{"formula": "tetragonal RuO₂", "sg": "I4₁/amd", "xc": "PBE", "unit cell volume [Å³]": 147.6, "number of formula units Z": 4}
{"formula": "BaAgSeF", "sg": "P4/nmm", "xc": "r2SCAN", "unit cell volume (8 atoms) [Å³]": 179.9}
{"formula": "monoclinic Mo₂SSe₂Te", "sg": "Cm", "xc": "MACE-MPA-0+D3(BJ) (machine-learned potential)", "unit cell volume (24 atoms) [Å³]": 495.5}
{"formula": "Co4Ni", "sg": "Immm", "xc": "EAM (force field)", "unit cell volume [Å³]": 111.1, "number of formula units Z": 2, "volume per atom [Å³]": 11.11}
{"formula": "triclinic C₂₀H₁₇NO₈S₂", "sg": "P1", "xc": "r²SCAN+rVV10", "unit cell volume (48 atoms) [Å³]": 496.3}
{"formula": "orthorhombic CdHOF", "sg": "Pmn2₁", "xc": "PBEsol", "unit cell volume (8 atoms) [Å³]": 91.00}
{"formula": "CuPt-ordered Ga2PAs", "sg": "R3m", "xc": "PET-OMat-S (machine-learned potential)", "unit cell volume (hexagonal axes, 12 atoms) [Å³]": 267.6}
{"formula": "ZnSb2O6", "sg": "P42/mnm", "xc": "PBE", "unit cell volume [Å³]": 213.3, "number of atoms in the cell": 18}
{"formula": "tetragonal La₃AuGa₂", "sg": "P4/mmm", "xc": "HISS", "unit cell volume [Å³]": 163.0, "number of atoms in the cell": 6}
{"formula": "orthorhombic Fe₄O₅", "sg": "Cmcm", "xc": "LAK", "unit cell volume (Z = 4) [Å³]": 363.2, "volume per atom [Å³]": 10.09}
{"formula": "orthorhombic HfZrTa₂Si₄", "sg": "Pmmm", "xc": "PBEsol", "unit cell volume [Å³]": 130.7, "number of formula units Z": 1}
{"formula": "trigonal BaOsGeO₆", "sg": "P312", "xc": "PET-MAD-S 1.6 (machine-learned potential)", "unit cell volume [Å³]": 131.2, "number of formula units Z": 1}
{"formula": "tetragonal Hf₂PtPb", "sg": "P4/mmm", "xc": "HSE06", "unit cell volume (Z = 1) [Å³]": 79.93, "volume per atom [Å³]": 19.98}
{"formula": "rhombohedral Li₂SrZn₂Ge₂", "sg": "R3̄m", "xc": "r2SCAN", "unit cell volume (hexagonal axes) [Å³]": 407.2, "number of formula units Z": 3, "volume per atom [Å³]": 19.39}
{"formula": "tetragonal MgPd₅Ag₂", "sg": "I4/mmm", "xc": "r2SCAN", "unit cell volume [Å³]": 249.6, "number of atoms in the cell": 16}
{"formula": "YCo4C", "sg": "P6/mmm", "xc": "PBE", "unit cell volume (Z = 2) [Å³]": 144.6, "volume per atom [Å³]": 12.05}
{"formula": "Ga3AlO6", "sg": "P21/m", "xc": "r2SCAN", "unit cell volume [Å³]": 205.2, "number of formula units Z": 2}
{"formula": "tetragonal Zr₂GeAsTe₂", "sg": "P4̄m2", "xc": "HSE06+D3(BJ)", "unit cell volume (6 atoms) [Å³]": 123.4}
{"formula": "tetragonal Cs₂ZnH₄", "sg": "I4/mmm", "xc": "PBEsol", "unit cell volume [Å³]": 243.8, "number of atoms in the cell": 14, "volume per atom [Å³]": 17.41}
{"formula": "cubic IrBiS", "sg": "P2₁3", "xc": "PBEsol", "unit cell volume (Z = 4) [Å³]": 231.1}
{"formula": "orthorhombic MgHg₃ZnTe₅", "sg": "Imm2", "xc": "PET-OMAD-S (machine-learned potential)", "unit cell volume (20 atoms) [Å³]": 659.1}
{"formula": "monoclinic In₃Ga₃SeTe₅", "sg": "Cm", "xc": "r²SCAN+D4", "unit cell volume (24 atoms) [Å³]": 777.1}
{"formula": "NaAgO", "sg": "F-43m", "xc": "PBE", "unit cell volume [Å³]": 185.0, "number of atoms in the cell": 12, "volume per atom [Å³]": 15.42}
{"formula": "rhombohedral Mg₃AlGaO₆", "sg": "R3m", "xc": "r2SCAN", "unit cell volume (hexagonal axes) [Å³]": 356.0, "number of atoms in the cell": 33}
{"formula": "Rh2ZnAl", "sg": "Fm-3m", "xc": "SOGGA11", "unit cell volume [Å³]": 219.0, "number of atoms in the cell": 16, "volume per atom [Å³]": 13.69}
{"formula": "tetragonal Nb₄FeSi", "sg": "P4/mcc", "xc": "r2SCAN", "unit cell volume [Å³]": 194.2, "number of atoms in the cell": 12}
{"formula": "orthorhombic KPt₂", "sg": "Pmma", "xc": "PBEsol", "unit cell volume [Å³]": 137.4, "number of atoms in the cell": 6, "volume per atom [Å³]": 22.90}
{"formula": "monoclinic Cs₃Ba₂PuO₆", "sg": "C2/m", "xc": "r²SCAN+U", "unit cell volume (Z = 2) [Å³]": 522.0}
{"formula": "trigonal ZrTi₂N₃", "sg": "P3̄m1", "xc": "PET-OMAD-S (machine-learned potential)", "unit cell volume (Z = 1) [Å³]": 60.69, "volume per atom [Å³]": 10.11}
{"formula": "tetragonal Cd₄NSbBr₂", "sg": "I4̄m2", "xc": "PBE+D3", "unit cell volume (16 atoms) [Å³]": 388.9, "volume per atom [Å³]": 24.30}
{"formula": "RbCaBi", "sg": "P4/nmm", "xc": "PBE", "unit cell volume (Z = 2) [Å³]": 263.0, "volume per atom [Å³]": 43.83}
{"formula": "tetragonal Ca₃AgIn₂", "sg": "P4/mmm", "xc": "HSE06", "unit cell volume (Z = 1) [Å³]": 167.7}